| Formula | Space group | Case | Method | Result |
|---|---|---|---|---|
| Li2S2O6 | #148 | - | r²SCAN | formation energy -1.67 eV per atom |
| CaPt3P | #129 | wavelength: 800, thickness: 10 | PBEsol, from the optical spectrum | free-carrier plasma frequency ωp 3.66 eV |